PBEsol run on Rb4Au4Se3S in Imm2 finished: atomic volume = 31.3 Å3/atom